Calculated properties

We ran r2SCAN meta-GGA on MgNi5 [Cmmm] and found that its calculated Eg is 0.00 eV.

When intermetallic NbWCo₉Cu [R3m, no. 160] is calculated with DFT (PBEsol), the calculated Eg is 0.00 eV.

We ran r2SCAN meta-GGA on LiSeAsS [Cm, no. 8] and found that its calculated Eg is 0.74 eV.

When intermetallic Ti₂Ru₃Ga [P4/mmm, no. 123] is calculated with HSE12s, the calculated Eg is 0.00 eV.

When YZn5Ga2 [Immm] is calculated with r2SCAN meta-GGA, the calculated Eg is 0.00 eV.

We ran HSE06 hybrid DFT on silver titanium sulfide (Ag₂TiS₃) [Cc, no. 9] and found that its calculated Eg is 2.07 eV.

When MgBiS2I [C2/m] is calculated with TPSS, the calculated Eg is 1.81 eV.

We ran r2SCAN meta-GGA on sodium aluminum tungsten oxide (NaAlW₂O₈) [C2/c, no. 15] and found that its calculated Eg is 4.99 eV.

We ran HSE06 hybrid DFT on AgSbP₂S₆ [P1̄, no. 2] and found that its calculated Eg is 1.95 eV.

We ran HSE06 hybrid DFT on barium calcium bismuth oxide (Ba₃CaBi₂O₉) [P3̄m1, no. 164] and found that its calculated Eg is 1.38 eV.

We ran r2SCAN+rVV10 on SbKr3F11 [P-1] and found that its calculated Eg is 2.05 eV.

When K3Li(SeO4)2 [P-3m1] is calculated with HSE06 hybrid DFT, the calculated Eg is 5.98 eV.